Formula & Space group & Method & Remark & Result \\
\hline
Ba2SeH2 & P-3m1 & DFT (PBEsol) & - & unit-cell volume (5 atoms) 131.0 Å³; volume per atom 26.21 Å³ \\
Ag$_{6}$GeCrS$_{8}$ & Pm & PET-OMat-S (machine-learned potential) & - & cell volume (Z = 1) 360.2 Å³ \\
Ag$_{2}$Cu$_{2}$SeTe & P4mm & DFT (PBEsol) & - & conventional cell volume 108.6 Å³; number of formula units Z 1 \\
SrCoAl$_{6}$ & P4/mmm & vdW-DF2 & - & conventional cell volume (Z = 1) 159.6 Å³ \\
Li$_{7}$NbO$_{6}$ & R3 & MACE-MPA-0 (machine-learned potential) & - & cell volume (hexagonal axes) 402.6 Å³; number of formula units Z 3 \\
HfNb & Fd-3m & DFT (PBEsol) & - & unit cell volume 307.7 Å³; number of formula units Z 8 \\
MnWO4 & P-1 & r2SCAN meta-GGA & not the ground state & unit cell volume (Z = 2) 137.2 Å³; volume per atom 11.44 Å³ \\
TeS & P3$_{2}$21 & r2SCAN+D4 & - & volume of the conventional unit cell (Z = 3) 175.6 Å³; volume per atom 29.27 Å³ \\
Zn4GeSiO8 & I-4 & SevenNet-l3i5 (machine-learned potential) & - & cell volume 341.7 Å³; number of formula units Z 2 \\
GdCuSi & P6$_{3}$/mmc & r2SCAN meta-GGA & - & unit cell volume (Z = 2) 114.4 Å³; volume per atom 19.07 Å³ \\
PtNiSn$_{2}$ & P4mm & r2SCAN meta-GGA & - & unit cell volume 72.90 Å³; number of atoms in the cell 4 \\
TiMoTaC3 & C2/c & r2SCAN meta-GGA & - & volume of the unit cell 253.2 Å³; number of formula units Z 4 \\
Rb3Nb8O12 & P4mm & r2SCAN meta-GGA & - & cell volume V (46 atoms) 700.1 Å³ \\
HoPt3 & Pm-3m & vdW-DF3-opt2 & - & volume of the conventional unit cell 67.76 Å³; number of formula units Z 1 \\
Ga$_{3}$BN$_{2}$As$_{2}$ & Pm & MACE-MPA-0 (machine-learned potential) & - & volume of the unit cell (Z = 1) 120.2 Å³ \\
AgCl & P6$_{3}$mc & DFT (PBEsol) & - & unit cell volume 103.9 Å³; number of formula units Z 2 \\
ScNiSi & P-62m & r2SCAN meta-GGA & - & unit cell volume 130.1 Å³; number of formula units Z 3 \\
ErCl3 & C2/m & DFT (PBE) & - & unit cell volume (Z = 4) 563.8 Å³ \\
Cu$_{2}$O$_{3}$ & Fdd2 & r2SCAN meta-GGA & - & volume of the conventional unit cell (Z = 8) 392.0 Å³ \\
Mg2 O6 Ru1 Sc1 & #1 & r2SCAN meta-GGA & - & unit cell volume (20 atoms) 214.8 Å³ \\
SrLu$_{2}$O$_{2}$F$_{4}$ & Pm & r2SCAN+rVV10 & - & unit cell volume 108.6 Å³; number of atoms in the cell 9 \\
ordered Si$_{0.5}$Sn$_{0.375}$Ge$_{0.125}$ & Fmm2 & DFT (PBE) & - & conventional cell volume 837.2 Å³; number of atoms in the cell 32 \\
zircon-type ScPO4 & I41/amd & SevenNet-l3i5 (machine-learned potential) & - & cell volume (24 atoms) 259.2 Å³ \\
Ca$_{2}$CdN$_{2}$ & I4/mmm & r2SCAN+rVV10 & - & cell volume V 169.3 Å³; number of formula units Z 2; volume per atom 16.93 Å³ \\
NiAs-type AlAs & P6$_{3}$/mmc & PET-OMAD-S (machine-learned potential) & - & cell volume 72.08 Å³; number of atoms in the cell 4; volume per atom 18.02 Å³ \\
Ag1 Li1 Zn2 & #225 & WC & - & unit-cell volume (Z = 4) 232.8 Å³ \\
HgBeS$_{2}$ & P3m1 & DFT-LDA & - & cell volume V 72.78 Å³; number of formula units Z 1; volume per atom 18.19 Å³ \\
Y$_{2}$AsTe & R-3m & DFT-LDA & - & volume of the unit cell (hexagonal axes) 303.4 Å³; number of atoms in the cell 12 \\
SrGa$_{2}$S$_{2}$Se$_{2}$ & Cccm & PET-MAD-S 1.6+D3(BJ) (machine-learned potential) & - & conventional cell volume 696.2 Å³; number of formula units Z 4; volume per atom 24.87 Å³ \\
In$_{3}$Ga$_{3}$AsP$_{5}$ & Pm & r2SCAN meta-GGA & - & volume of the unit cell 588.0 Å³; number of atoms in the cell 24 \\
InGaAl2P4 & P-42m & r2SCAN meta-GGA & - & unit cell volume 173.3 Å³; number of formula units Z 1 \\
chernovite-(Y) (YAsO$_{4}$) & - & rev-vdW-DF2 & - & cell volume V (24 atoms) 317.0 Å³ \\